Calculated properties

At the HSE06+D3 level, tetragonal La₅Si₃ [I4/mcm] shows a cell volume V (32 atoms) of 837.1 Å³.

According to r2SCAN+U, Sr2CoTeO6 [P-1] has a cell volume V of 126.1 Å³ and a number of formula units Z of 1.

According to r2SCAN meta-GGA, rhombohedral Y₃Fe₂CoNi₆ [R3̄m] has a cell volume V (hexagonal axes, 36 atoms) of 524.5 Å³.

At the WC level, Zn2GeSiAs4 [I-4] shows a cell volume V of 358.5 Å³ and a number of formula units Z of 2.

At the DFT (PBE) level, monoclinic In₅GaSbPAs₄ [Pm] shows a cell volume V (12 atoms) of 349.8 Å³.

According to r2SCAN meta-GGA, orthorhombic Lu₂Pt₂Al [Immm] has a cell volume V of 197.5 Å³, a number of formula units Z of 2 and a volume per atom of 19.75 Å³.

According to SG4, hexagonal Mg₄PtPdGe₂ [P6̄m2] has a cell volume V of 140.2 Å³ and a number of atoms in the cell of 8.

At the PET-OMAD-S (machine-learned potential) level, monoclinic Ge₅Si₁₁ [Pm] shows a cell volume V of 332.2 Å³, a number of formula units Z of 1 and a volume per atom of 20.76 Å³.

According to DFT (PBE), trigonal RbAu₃NI [P3m1] (remark: doubtful: it relaxed to a cell whose proportions differ from the given one's by over 8%) has a cell volume V of 192.7 Å³ and a number of formula units Z of 1.

At the PBE+D3(BJ) level, monoclinic Cs₂SnPbCl₃Br₃ [Pm] shows a cell volume V of 365.9 Å³ and a number of formula units Z of 1.

At the DFT (PBE) level, scheelite strontium tungstate [I4₁/a] shows a cell volume V (24 atoms) of 362.4 Å³ and a volume per atom of 15.10 Å³.

At the r2SCAN meta-GGA level, trigonal Si₃C [P3m1] shows a cell volume V of 58.86 Å³ and a number of formula units Z of 1.

According to r2SCAN meta-GGA, monoclinic Si₃Ge₂C₃ [C2] has a cell volume V of 211.5 Å³ and a number of atoms in the cell of 16.

According to PET-OMat-S (machine-learned potential), monoclinic HfZrCoAs [P2₁/m] has a cell volume V (Z = 2) of 140.2 Å³ and a volume per atom of 17.52 Å³.

According to r2SCAN+U, monoclinic SrNi(PO₄)₂ [C2/m] has a cell volume V (24 atoms) of 285.1 Å³.

According to r2SCAN meta-GGA, W [Im-3m] has a cell volume V (2 atoms) of 31.82 Å³.